First-principles data

Calculations on Zn₅SSe₃Te (space group Imm2) with Stillinger-Weber (force field) yield a conventional cell volume of 469.0 Å³, a number of atoms in the cell of 20 and a volume per atom of 23.45 Å³.